Computed values

Calculations on ZrPt$_5$Sb in P4/mmm, #123 with AM05 yield a unit cell volume of 121.2 Å³ and a number of atoms in the cell of 7.

With r²SCAN+rVV10, at 300 K with vibrations, we obtain for rocksalt EuSe a unit cell volume of 227.6 Å³ and a number of formula units Z of 4.

With r²SCAN+D3(BJ), we obtain for MgO in P3m1 a unit cell volume of 140.5 Å³ and a number of atoms in the cell of 12.

Calculations on DyNbO$_4$ in I4$_1$/a, #88 with r2SCAN yield a unit cell volume (Z = 4) of 295.9 Å³.

With r2SCAN, we obtain for VPd$_2$Be$_2$ in P4mm, #99 a unit cell volume (10 atoms) of 117.5 Å³.

With r2SCAN, we obtain for TlCrPa$_2$O$_8$ in Cmmm, #65 a unit cell volume of 328.8 Å³ and a number of atoms in the cell of 24.

With r²SCAN+rVV10, we obtain for Rb$_3$SiTe$_3$ in C2/m, #12 a unit cell volume (28 atoms) of 1124 Å³.

Calculations on Ag8SiS6 in Pna21 with MS2 (remark: it relaxed far from the starting structure) yield a unit cell volume (Z = 4) of 1163 Å³.

Calculations on Ba$_2$HfSnO$_6$ in Fm-3m, #225 with r2SCAN yield a unit cell volume (Z = 4) of 572.8 Å³.

With SevenNet-l3i5 (machine-learned potential), we obtain for NbCd in Pmma, #51 a unit cell volume (Z = 2) of 76.47 Å³.

Calculations on GeS$_2$ in P2$_1$/c, #14 with HSE06+D3 yield a unit cell volume of 278.4 Å³, a number of atoms in the cell of 12 and a volume per atom of 23.20 Å³.

Calculations on ReIr$_5$ in Cmmm, #65 with PET-OMAD-S (machine-learned potential) yield a unit cell volume (Z = 2) of 169.3 Å³ and a volume per atom of 14.11 Å³.

Calculations on Rb$_2$Al$_2$SiGe in Amm2, #38 with r2SCAN (remark: doubtful: two programs disagree under PBEsol) yield a unit cell volume of 368.3 Å³ and a number of atoms in the cell of 12.

Calculations on rocksalt YN in Fm-3m, #225 with WC yield a unit cell volume of 115.1 Å³ and a number of formula units Z of 4.

With PBEsol, we obtain for In$_3$GaN$_4$ in I-42m, #121 a unit cell volume (16 atoms) of 229.7 Å³ and a volume per atom of 14.35 Å³.

Calculations on SnCl$_3$ in C2/m, #12 with LDA yield a unit cell volume (16 atoms) of 484.4 Å³.

With r2SCAN, we obtain for Ta$_5$Co$_8$ in R-3m, #166 a unit cell volume (hexagonal axes) of 516.8 Å³ and a number of formula units Z of 3.

With PBE, we obtain for Zr$_2$GeO$_6$ in P-3m1, #164 a unit cell volume of 94.84 Å³ and a number of formula units Z of 1.

Calculations on LaMgPd in P-62m, #189 with r2SCAN yield a unit cell volume (9 atoms) of 216.4 Å³ and a volume per atom of 24.04 Å³.

With r2SCAN, we obtain for CaCoCrVSe6 in Cm a unit cell volume (Z = 6) of 1376 Å³.

Calculations on La2Ir5Ge3 in Ibam with r2SCAN yield a unit cell volume (Z = 4) of 750.0 Å³ and a volume per atom of 18.75 Å³.

Calculations on Co$_5$O$_8$ in C2/m, #12 with r²SCAN+U yield a unit cell volume of 264.2 Å³, a number of formula units Z of 2 and a volume per atom of 10.16 Å³.

Calculations on K8NbPbAs5 in C2/c with r²SCAN+rVV10 yield a unit cell volume of 3899 Å³, a number of atoms in the cell of 120 and a volume per atom of 32.49 Å³.

Calculations on MgCdS$_2$ in P-4m2, #115 with HSE06 yield a unit cell volume of 192.4 Å³ and a number of atoms in the cell of 8.

With r2SCAN, we obtain for KNa$_2$AuO$_2$ in Ibam, #72 a unit cell volume (Z = 4) of 393.8 Å³ and a volume per atom of 16.41 Å³.

With rev-vdW-DF2, we obtain for PbSi$_{23}$Se$_{48}$ in C2, #5 a unit cell volume (144 atoms) of 4031 Å³ and a volume per atom of 27.99 Å³.

Calculations on Zn$_8$Ge$_3$SiO$_{16}$ in P-4m2, #115 with r2SCAN yield a unit cell volume of 284.2 Å³, a number of formula units Z of 1 and a volume per atom of 10.15 Å³.

Calculations on NaBa$_2$La$_4$Ni$_2$Zn$_{16}$Si$_2$ in I4/mmm, #139 with r²SCAN+rVV10 yield a unit cell volume of 1144 Å³, a number of formula units Z of 2 and a volume per atom of 21.19 Å³.

With r2SCAN, we obtain for Ba$_3$Zn$_7$O$_{10}$ in Pmmm, #47 a unit cell volume (20 atoms) of 258.0 Å³.

With r²SCAN+U, we obtain for Ca3CoAs4O14 in C2 a unit cell volume of 600.2 Å³ and a number of atoms in the cell of 44.

Calculations on LaHf2Al4 in I4/mmm with PBEsol yield a unit cell volume of 287.2 Å³ and a number of formula units Z of 2.

Calculations on defect chalcopyrite ZnAl$_2$Se$_4$ with r2SCAN yield a unit cell volume (14 atoms) of 338.1 Å³.